DFT results

Formula  Space group  Method  Elastic constant C13 [GPa]  Elastic constant C33 [GPa]  Elastic constant C44 [GPa]  Poisson's ratio (Hill average)
CClN  R3m  rVV10  1.58  78.36  2.24  0.297